DFT (LDA) run on Pd4AuCuSn2 [Amm2] finished: unit cell volume = 247.5 Å³, number of atoms in the cell = 16
DFT (r2SCAN) run on La2MgIrO6 [R-3] finished: unit cell volume (hexagonal axes, Z = 3) = 369.9 Å³
rev-vdW-DF2 run on InB3N3Sb [P3m1] finished: unit cell volume (8 atoms) = 84.53 Å³
TM run on K2GeCl6 [I4/m] finished: unit cell volume (Z = 2) = 446.5 Å³
rVV10 run on Fr4ZnSb2 [R-3m] finished: unit cell volume (hexagonal axes) = 1139 Å³, number of formula units Z = 3
DFT (PBEsol) run on MgZn3Se2Te2 [P3m1] finished: unit cell volume = 418.3 Å³, number of formula units Z = 2
PET-OMat-S (machine-learned potential) run on MnCoNi2 [Pmmm] finished: unit cell volume = 45.48 Å³, number of atoms in the cell = 4
DFT (r2SCAN) run on PbSn2O6 [Cm] finished: unit cell volume = 241.0 Å³, number of atoms in the cell = 18, volume per atom = 13.39 Å³
r2SCAN+rVV10 run on nevskite (bismuth monoselenide) finished: unit cell volume (Z = 6) = 360.6 Å³
DFT (LDA) run on TiPdGe [Pnma] finished: unit cell volume (Z = 4) = 177.2 Å³
r2SCAN+U run on MnAs2O4 [P2_1] finished: unit cell volume (Z = 2) = 218.8 Å³
AM05 run on Sc2GaC2 [I4/mmm] finished: unit cell volume = 134.2 Å³, number of formula units Z = 2
DFT (LDA) run on MoO3 [P4/nmm] finished: unit cell volume = 109.2 Å³, number of atoms in the cell = 8, volume per atom = 13.64 Å³
DFT (r2SCAN) run on CaInGe [C2/m] finished: unit cell volume = 294.1 Å³, number of formula units Z = 4, volume per atom = 24.51 Å³
DFT (r2SCAN) run on CaLaAl4Si4 [P-3m1] finished: unit cell volume (Z = 1) = 213.4 Å³
DFT (PBEsol) run on NbPt2 [I4/mmm] finished: unit cell volume (6 atoms) = 95.52 Å³
DFT (PBEsol) run on Ag6NiRh2Au3 [Cmmm] finished: unit cell volume = 376.4 Å³, number of atoms in the cell = 24
rVV10 run on C2H10N2OSe3W [P2_1/c] finished: unit cell volume (76 atoms) = 944.6 Å³
r2SCAN+U run on GaMoO4 [I4_1md] finished: unit cell volume = 254.6 Å³, number of formula units Z = 4
DFT (r2SCAN) run on Ba3SnO5 [C2] finished: unit cell volume (36 atoms) = 636.5 Å³
DFT (r2SCAN) run on Hf3Te2 [I4/mmm] finished: unit cell volume = 257.4 Å³, number of formula units Z = 2
r2SCAN0 run on orthorhombic barium fluoride [Pnma] finished: unit cell volume = 212.3 Å³, number of formula units Z = 4
SevenNet-0 (machine-learned potential) run on rock-salt AgBr [Fm-3m] finished: unit cell volume = 200.7 Å³, number of atoms in the cell = 8, volume per atom = 25.09 Å³
GFN1-xTB (tight binding) run on ordered Ga0.25Al0.75P0.75As0.25 [P3m1] finished: unit cell volume = 173.4 Å³, number of atoms in the cell = 8